DFT-r2SCAN gives Zr3Fe4As4 (space group Pm, No. 6) an elastic stiffness C44 of 71.4 GPa, an elastic stiffness C55 of 50.1 GPa, an elastic stiffness C66 of 98.9 GPa, an elastic stiffness C15 of -3.9 GPa, an elastic stiffness C25 of -4.8 GPa and an elastic stiffness C35 of -16.2 GPa. DFT-r2SCAN predicts that Mg2ZrNi (space group P4mm) has a total magnetic moment per atom of 0.10 μ_B/atom. DFT-r2SCAN predicts that CaZnO2 (space group Pnma, No. 62) has a shallow-donor binding energy in the hydrogenic effective-mass approximation of 18.4 meV, a hydrogenic donor radius of 20.1 Å and an ε_static (point-charge screening) of 19.3. DFT-r2SCAN gives MnPd5In4 (space group P4/mmm, No. 123) a Mn–Pd nearest-neighbor distance of 2.73 Å and a Pd–In nearest-neighbor distance of 2.80 Å.